DFT results

Nb₂VCo₉ (space group P4/mmm, #123) by r2SCAN → Curie point Tc 590 K, T_MFA 894 K, ΘCW -519 K, bandwidth of spin-wave excitations 823 meV